crystal	symmetry	case	method	remark	result	expt.
FeLu₂KS₆	R-3	-	r²SCAN	-	lowest ω_opt(Γ) (< 0 if imaginary) 26.67 1/cm	-
PdOsSb	F-43m	-	PET-OMat-S (machine-learned potential)	-	lowest ω_opt(Γ) (< 0 if imaginary) 156.5 1/cm	-
BiBaBO₄	C2/m	-	GGA-PBEsol	-	lowest ω_opt(Γ) (< 0 if imaginary) 45.93 1/cm; average electronic part of the relative permittivity 4.298; zero-frequency electronic refractive index (directional average) 2.073	-
Nb2VAlN2	Imm2	-	PET-OMat-S (machine-learned potential)	-	lowest ω_opt(Γ) (< 0 if imaginary) 171.6 1/cm	-
chalcopyrite ZnGeSb₂	-	(001) plane strained biaxially by +3%, remaining dimensions unchanged	r²SCAN	-	lowest ω_opt(Γ) (< 0 if imaginary) 58.51 1/cm	-
Ir₂Zr	Cmmm	-	r²SCAN	-	lowest ω_opt(Γ) (< 0 if imaginary) 80.71 1/cm	-
Cd2MnI6	P-31m	-	r2SCAN+rVV10	-	lowest ω_opt(Γ) (< 0 if imaginary) 37.33 1/cm	-
Al₃CuRu₂	P4/mmm	-	PET-OMat-S (machine-learned potential)	-	lowest ω_opt(Γ) (< 0 if imaginary) 114.1 1/cm	-
ZrHfS₂Te₂	P-3m1	-	vdW-DF	-	lowest ω_opt(Γ) (< 0 if imaginary) 24.08 1/cm	-
ordered Sn₀.₁₂₅Ge₀.₁₂₅Si₀.₇₅	Pm	+2.25% shear, axes [100] and [001]	r²SCAN	-	lowest ω_opt(Γ) (< 0 if imaginary) 54.53 1/cm	-
ZnCuSr₂	R3m	-	HSE06+D3(BJ)	-	lowest ω_opt(Γ) (< 0 if imaginary) 69.76 1/cm	-
tetragonal BaO2	I4/mmm	-0.75% uniaxial strain along [001]	r²SCAN	-	lowest ω_opt(Γ) (< 0 if imaginary) 166.8 1/cm; average electronic part of the relative permittivity 3.370; zero-frequency electronic refractive index (directional average) 1.836; extraordinary minus ordinary refractive index 0.082	unstrained BaO2 (I4/mmm): refractive index = 1.85 (at 589 nm, greatest principal value)
FeNbO4	Cmmm	-	r²SCAN	not the ground state	lowest ω_opt(Γ) (< 0 if imaginary) -37.56 1/cm	-
TiPbO₃	P2₁/m	(100) plane strained biaxially by +3%, remaining dimensions unchanged	r²SCAN	-	lowest ω_opt(Γ) (< 0 if imaginary) 37.44 1/cm; average electronic part of the relative permittivity 4.797; zero-frequency electronic refractive index (directional average) 2.190	unstrained TiPbO3 (P4mm): electronic permittivity = 7 (300 K); unstrained TiPbO3 (tetragonal, P4mm): refractive index = 2.75 (at 589 nm)
PbCdSn2Se4	P2/m	+1.6% biaxial strain in the (001) plane	GGA-PBEsol	-	lowest ω_opt(Γ) (< 0 if imaginary) 32.24 1/cm	-
Y₂La₃Mg	P4/mmm	-	vdW-DF2	-	lowest ω_opt(Γ) (< 0 if imaginary) 44.46 1/cm	-
BaCaSnBi	Pmmm	-	rev-vdW-DF2	-	lowest ω_opt(Γ) (< 0 if imaginary) 49.55 1/cm	-
FeCo₂	C2/c	uniaxially strained by -1.2% along [010]	GGA-PBEsol	-	lowest ω_opt(Γ) (< 0 if imaginary) 103.0 1/cm	-
Zr₃STe₅	P3m1	-	r2SCAN+rVV10	-	lowest ω_opt(Γ) (< 0 if imaginary) 19.99 1/cm	-
Cu3AsS4	P-43m	-1% uniaxial strain along [110]	r²SCAN	-	lowest ω_opt(Γ) (< 0 if imaginary) 77.92 1/cm	-
Y6Co4NiPd	I4/mmm	-1.2% uniaxial strain along [100]	GGA-PBEsol	-	lowest ω_opt(Γ) (< 0 if imaginary) 64.53 1/cm	-
ordered InP₀.₂Sb₀.₈	R3m	biaxial ε_∥ = -3%, (0001) plane	r²SCAN	-	lowest ω_opt(Γ) (< 0 if imaginary) 25.85 1/cm	-
CuPtW	P4/nmm	biaxial ε_∥ = +2%, (110) plane	MACE-MPA-0 (machine-learned potential)	-	lowest ω_opt(Γ) (< 0 if imaginary) 39.90 1/cm	-
NbRu2	Immm	-	r²SCAN	-	lowest ω_opt(Γ) (< 0 if imaginary) 109.8 1/cm	-
La₄Se₃SCl₄	Pm	biaxial ε_∥ = +1.2%, (001) plane	GGA-PBEsol	-	lowest ω_opt(Γ) (< 0 if imaginary) 56.22 1/cm	-
NbNi4	I4/m	on the lattice of NbPt4	r²SCAN	-	lowest ω_opt(Γ) (< 0 if imaginary) -67.46 1/cm	-
AgRbH₂Cl₄	I222	-	r²SCAN	-	lowest ω_opt(Γ) (< 0 if imaginary) -29.49 1/cm; average electronic part of the relative permittivity 2.728; zero-frequency electronic refractive index (directional average) 1.651	-
Zn₅S₂SeTe₂	Cm	(001) plane strained biaxially by +2%, remaining dimensions unchanged	r²SCAN	-	lowest ω_opt(Γ) (< 0 if imaginary) 54.68 1/cm	-
In2GaAsSb2	P-4m2	at 4 GPa	r²SCAN	-	lowest ω_opt(Γ) (< 0 if imaginary) 31.18 1/cm	-
Mo₅V₃	P4/mmm	at a pressure of 12 GPa	PET-OMat-S (machine-learned potential)	-	lowest ω_opt(Γ) (< 0 if imaginary) 71.01 1/cm	-
Zn₂Pd₂MgBa	P-3m1	biaxial ε_∥ = -0.5%, (11-20) plane	PET-OMat-S (machine-learned potential)	-	lowest ω_opt(Γ) (< 0 if imaginary) 59.39 1/cm	-
Sn₂CdPbSb₄	I-4	-	r²SCAN	-	lowest ω_opt(Γ) (< 0 if imaginary) 21.66 1/cm	-